Calculated properties

orthorhombic Cd<sub>2</sub>MgTe<sub>3</sub> [Imm2, No. 44] | r2SCAN+rVV10 | cell volume V (12 atoms) 410.0 Å³
tetragonal Cd<sub>4</sub>SrGe<sub>3</sub> [P4/mmm, No. 123] | MACE-MPA-0 (machine-learned potential) | conventional cell volume 194.0 Å³ | number of atoms in the cell 8
monoclinic InBiRb<sub>2</sub>F<sub>6</sub> [C2/m, No. 12] | r2SCAN meta-GGA | unit cell volume (40 atoms) 884.0 Å³ | volume per atom 22.10 Å³
ZnRhTeO6 [P-31c] | r2SCAN meta-GGA | cell volume V 200.0 Å³ | number of formula units Z 2
LaAuZn2Ge [I4mm] | r2SCAN meta-GGA | unit cell volume (Z = 2) 201.7 Å³ | volume per atom 20.17 Å³
WC-type MoN [P-6m2] | MACE-MPA-0 (machine-learned potential) | cell volume (Z = 1) 19.84 Å³ | volume per atom 9.921 Å³
AlCr6Rh3O24 [R3] | r2SCAN+U | unit cell volume (hexagonal axes) 1464 Å³ | number of formula units Z 3
tetragonal CaNaAsO<sub>4</sub> [I-4, No. 82] | r2SCAN-L | volume of the conventional unit cell 243.1 Å³ | number of atoms in the cell 14